Calculated properties

SrBiCuSe₃ (P2₁/m) was studied in r2SCAN shifted to the HSE06 gap with spin–orbit coupling, where its calculated absorption threshold measured from the band-gap energy equals 0.36 eV, its direct optical absorption onset E_onset at 10 μm⁻¹ equals 2.10 eV, its absorption coefficient at 589 nm from direct transitions equals 10 per μm and its theoretical maximum power conversion efficiency of a 0.5 μm thick solar cell from direct absorption equals 23.7 %.
Within r2SCAN+rVV10 shifted to the HSE06 gap, GaPSe₄ (C2/c) is found to have a calculated absorption threshold measured from the band-gap energy of 0.49 eV, a direct optical absorption onset E_onset at 10 μm⁻¹ of 3.26 eV, an absorption coefficient at 589 nm from direct transitions of 0.00 per μm and a theoretical maximum power conversion efficiency of a 0.5 μm thick solar cell from direct absorption of 10.7 %.
Within r2SCAN+U shifted to the HSE06 gap, MgIn₆WO₁₂ (P1̄) is found to have a calculated absorption threshold measured from the band-gap energy of 1.61 eV, a direct optical absorption onset E_onset at 10 μm⁻¹ of 3.46 eV, an absorption coefficient at 589 nm from direct transitions of 1.2 per μm and a theoretical maximum power conversion efficiency of a 0.5 μm thick solar cell from direct absorption of 4.0 %.
Ba3Ac2UAs6 (C2/m) was studied in r2SCAN+rVV10 shifted to the HSE06 gap, where its calculated absorption threshold measured from the band-gap energy equals 0.09 eV, its direct optical absorption onset E_onset at 10 μm⁻¹ equals 1.51 eV, its absorption coefficient at 589 nm from direct transitions equals 39 per μm and its theoretical maximum power conversion efficiency of a 0.5 μm thick solar cell from direct absorption equals 29.2 %.
Ir₂S₂BrCl (Pmm2) was studied in r2SCAN+rVV10 shifted to the HSE06 gap, where its calculated absorption threshold measured from the band-gap energy equals 0.02 eV and its theoretical maximum power conversion efficiency of a 0.5 μm thick solar cell from direct absorption equals 32.8 %.
Within r2SCAN shifted to the HSE06 gap, BiRuSe (P21/c) is found to have a calculated absorption threshold measured from the band-gap energy of 0.09 eV, a direct optical absorption onset E_onset at 10 μm⁻¹ of 1.30 eV, an absorption coefficient at 589 nm from direct transitions of 40 per μm and a theoretical maximum power conversion efficiency of a 0.5 μm thick solar cell from direct absorption of 27.9 %.
KTlGeO4 (P21/m) was studied in r2SCAN shifted to the HSE06 gap, where its calculated absorption threshold measured from the band-gap energy equals 0.05 eV, its direct optical absorption onset E_onset at 10 μm⁻¹ equals 3.85 eV, its absorption coefficient at 589 nm from direct transitions equals 0.00 per μm and its theoretical maximum power conversion efficiency of a 0.5 μm thick solar cell from direct absorption equals 8.3 %.
Within r2SCAN shifted to the HSE06 gap, Sr₂NpPuO₆ (P2₁/c) is found to have a calculated absorption threshold measured from the band-gap energy of 0.10 eV, a direct optical absorption onset E_onset at 10 μm⁻¹ of 2.63 eV, an absorption coefficient at 589 nm from direct transitions of 0.00 per μm and a theoretical maximum power conversion efficiency of a 0.5 μm thick solar cell from direct absorption of 11.4 %.
Na₂Ni₂NpS₄ (C2/m) was studied in r2SCAN shifted to the HSE06 gap, where its calculated absorption threshold measured from the band-gap energy equals 0.17 eV, its direct optical absorption onset E_onset at 10 μm⁻¹ equals 2.06 eV and its theoretical maximum power conversion efficiency of a 0.5 μm thick solar cell from direct absorption equals 21.6 %.
diyttrium triselenide (Y₂Se₃) (C2/c) was studied in r2SCAN+rVV10 shifted to the HSE06 gap, where its calculated absorption threshold measured from the band-gap energy equals 0.42 eV, its direct optical absorption onset E_onset at 10 μm⁻¹ equals 3.03 eV, its absorption coefficient at 589 nm from direct transitions equals 0.00 per μm and its theoretical maximum power conversion efficiency of a 0.5 μm thick solar cell from direct absorption equals 10.7 %.
CsPb₂BiBr₈ (P2/m) was studied in r2SCAN shifted to the HSE06 gap with spin–orbit coupling, where its calculated absorption threshold measured from the band-gap energy equals 0.25 eV, its direct optical absorption onset E_onset at 10 μm⁻¹ equals 2.59 eV, its absorption coefficient at 589 nm from direct transitions equals 0.00 per μm and its theoretical maximum power conversion efficiency of a 0.5 μm thick solar cell from direct absorption equals 13.3 %.
Within r2SCAN+U shifted to the HSE06 gap, Ba₂CeReO₆ (C2/m) is found to have a calculated absorption threshold measured from the band-gap energy of 0.15 eV, a direct optical absorption onset E_onset at 10 μm⁻¹ of 1.58 eV, an absorption coefficient at 589 nm from direct transitions of 41 per μm and a theoretical maximum power conversion efficiency of a 0.5 μm thick solar cell from direct absorption of 28.0 %.
SrBiS₂F (P4/nmm) was studied in r2SCAN+rVV10 shifted to the HSE06 gap, where its calculated absorption threshold measured from the band-gap energy equals 0.00 eV, its direct optical absorption onset E_onset at 10 μm⁻¹ equals 1.79 eV and its theoretical maximum power conversion efficiency of a 0.5 μm thick solar cell from direct absorption equals 33.1 %.
Within r2SCAN+U shifted to the HSE06 gap, Tl₂MoF₆ (P3̄m1) is found to have a calculated absorption threshold measured from the band-gap energy of 1.89 eV, a direct optical absorption onset E_onset at 10 μm⁻¹ of 5.75 eV, an absorption coefficient at 589 nm from direct transitions of 0.00 per μm and a theoretical maximum power conversion efficiency of a 0.5 μm thick solar cell from direct absorption of 1.3 %.
Sc₃SnS₆ (R3̄) was studied in r2SCAN shifted to the HSE06 gap, where its calculated absorption threshold measured from the band-gap energy equals 0.25 eV, its direct optical absorption onset E_onset at 10 μm⁻¹ equals 1.31 eV, its absorption coefficient at 589 nm from direct transitions equals 8.8 per μm and its theoretical maximum power conversion efficiency of a 0.5 μm thick solar cell from direct absorption equals 21.6 %.
C20H28NiS6 (P-1) was studied in r2SCAN+rVV10 shifted to the HSE06 gap, where its calculated absorption threshold measured from the band-gap energy equals 0.00 eV, its direct optical absorption onset E_onset at 10 μm⁻¹ equals 0.86 eV, its absorption coefficient at 589 nm from direct transitions equals 0.68 per μm and its theoretical maximum power conversion efficiency of a 0.5 μm thick solar cell from direct absorption equals 23.3 %.
Within r2SCAN+rVV10 shifted to the HSE06 gap, In₂Ga₃As₃S₃ (Pmm2) is found to have a calculated absorption threshold measured from the band-gap energy of 0.19 eV, a direct optical absorption onset E_onset at 10 μm⁻¹ of 3.03 eV, an absorption coefficient at 589 nm from direct transitions of 2.0 per μm and a theoretical maximum power conversion efficiency of a 0.5 μm thick solar cell from direct absorption of 22.7 %.
Within r2SCAN+U shifted to the HSE06 gap, Na₆NiO₄ (Cc) is found to have a calculated absorption threshold measured from the band-gap energy of 0.18 eV, a direct optical absorption onset E_onset at 10 μm⁻¹ of 3.91 eV, an absorption coefficient at 589 nm from direct transitions of 0.00 per μm and a theoretical maximum power conversion efficiency of a 0.5 μm thick solar cell from direct absorption of 11.9 %.
BaPbMnS₃ (Cmcm) was studied in r2SCAN+rVV10 shifted to the HSE06 gap, where its calculated absorption threshold measured from the band-gap energy equals 0.09 eV, its direct optical absorption onset E_onset at 10 μm⁻¹ equals 3.26 eV, its absorption coefficient at 589 nm from direct transitions equals 0.00 per μm and its theoretical maximum power conversion efficiency of a 0.5 μm thick solar cell from direct absorption equals 12.6 %.
Within r2SCAN+rVV10 shifted to the HSE06 gap, Ga₂TeSe₂ (Cc) is found to have a calculated absorption threshold measured from the band-gap energy of 0.12 eV, a direct optical absorption onset E_onset at 10 μm⁻¹ of 2.32 eV, an absorption coefficient at 589 nm from direct transitions of 6.6 per μm and a theoretical maximum power conversion efficiency of a 0.5 μm thick solar cell from direct absorption of 27.8 %.
WMoTe3Se (P3m1) was studied in r2SCAN shifted to the HSE06 gap with spin–orbit coupling, where its calculated absorption threshold measured from the band-gap energy equals 0.78 eV, its direct optical absorption onset E_onset at 10 μm⁻¹ equals 1.66 eV, its absorption coefficient at 589 nm from direct transitions equals 29 per μm and its theoretical maximum power conversion efficiency of a 0.5 μm thick solar cell from direct absorption equals 5.7 %.
Ag3Sc3HfS8 (C2/m) was studied in r2SCAN shifted to the HSE06 gap, where its calculated absorption threshold measured from the band-gap energy equals 0.51 eV, its direct optical absorption onset E_onset at 10 μm⁻¹ equals 3.03 eV, its absorption coefficient at 589 nm from direct transitions equals 0.00 per μm and its theoretical maximum power conversion efficiency of a 0.5 μm thick solar cell from direct absorption equals 9.5 %.
K2(O2)Cl (I4/mmm) was studied in r2SCAN shifted to the HSE06 gap, where its calculated absorption threshold measured from the band-gap energy equals 1.73 eV, its absorption coefficient at 589 nm from direct transitions equals 0.00 per μm and its theoretical maximum power conversion efficiency of a 0.5 μm thick solar cell from direct absorption equals 0.9 %.
Within r2SCAN+rVV10 shifted to the HSE06 gap, ZrS3 (P21/m) is found to have a calculated absorption threshold measured from the band-gap energy of 0.37 eV, a direct optical absorption onset E_onset at 10 μm⁻¹ of 2.58 eV, an absorption coefficient at 589 nm from direct transitions of 0.031 per μm and a theoretical maximum power conversion efficiency of a 0.5 μm thick solar cell from direct absorption of 13.6 %.
MgV₂O₂(BO₃) (Pbam) was studied in r2SCAN+U shifted to the HSE06 gap, where its calculated absorption threshold measured from the band-gap energy equals 0.05 eV, its direct optical absorption onset E_onset at 10 μm⁻¹ equals 1.31 eV, its absorption coefficient at 589 nm from direct transitions equals 9.0 per μm and its theoretical maximum power conversion efficiency of a 0.5 μm thick solar cell from direct absorption equals 27.1 %.
Cs2LiRhI6 (P-3m1) was studied in r2SCAN+rVV10 shifted to the HSE06 gap, where its calculated absorption threshold measured from the band-gap energy equals 0.33 eV, its direct optical absorption onset E_onset at 10 μm⁻¹ equals 2.55 eV, its absorption coefficient at 589 nm from direct transitions equals 0.00 per μm and its theoretical maximum power conversion efficiency of a 0.5 μm thick solar cell from direct absorption equals 13.4 %.
Sn₄Te₃S (Pmn2₁) was studied in r2SCAN+rVV10 shifted to the HSE06 gap, where its calculated absorption threshold measured from the band-gap energy equals 0.05 eV, its direct optical absorption onset E_onset at 10 μm⁻¹ equals 0.85 eV, its absorption coefficient at 589 nm from direct transitions equals 100 per μm and its theoretical maximum power conversion efficiency of a 0.5 μm thick solar cell from direct absorption equals 4.4 %.
tantalum(IV) selenide (TaSe₂) (C2/m) was studied in r2SCAN+rVV10 shifted to the HSE06 gap, where its calculated absorption threshold measured from the band-gap energy equals 0.26 eV, its direct optical absorption onset E_onset at 10 μm⁻¹ equals 1.46 eV, its absorption coefficient at 589 nm from direct transitions equals 45 per μm and its theoretical maximum power conversion efficiency of a 0.5 μm thick solar cell from direct absorption equals 14.7 %.
K₂AgVCl₆ (C2/m) was studied in r2SCAN+U+rVV10 shifted to the HSE06 gap, where its calculated absorption threshold measured from the band-gap energy equals 0.03 eV, its direct optical absorption onset E_onset at 10 μm⁻¹ equals 2.79 eV, its absorption coefficient at 589 nm from direct transitions equals 0.00 per μm and its theoretical maximum power conversion efficiency of a 0.5 μm thick solar cell from direct absorption equals 6.3 %.
bismuth oxyselenide (Bi₂O₂Se) (I4/mmm) was studied in r2SCAN shifted to the HSE06 gap with spin–orbit coupling, where its calculated absorption threshold measured from the band-gap energy equals 0.81 eV, its direct optical absorption onset E_onset at 10 μm⁻¹ equals 1.94 eV, its absorption coefficient at 589 nm from direct transitions equals 16 per μm and its theoretical maximum power conversion efficiency of a 0.5 μm thick solar cell from direct absorption equals 11.7 %.
Within r2SCAN shifted to the HSE06 gap, Eu2Mg(BO3)2 (C2/m) is found to have a calculated absorption threshold measured from the band-gap energy of 0.17 eV, a direct optical absorption onset E_onset at 10 μm⁻¹ of 3.42 eV, an absorption coefficient at 589 nm from direct transitions of 0.00 per μm and a theoretical maximum power conversion efficiency of a 0.5 μm thick solar cell from direct absorption of 7.3 %.
Within r2SCAN+U+rVV10 shifted to the HSE06 gap, NiCo₃O₈ (R3̄m) is found to have a calculated absorption threshold measured from the band-gap energy of 0.25 eV, a direct optical absorption onset E_onset at 10 μm⁻¹ of 2.73 eV, an absorption coefficient at 589 nm from direct transitions of 0.00 per μm and a theoretical maximum power conversion efficiency of a 0.5 μm thick solar cell from direct absorption of 12.0 %.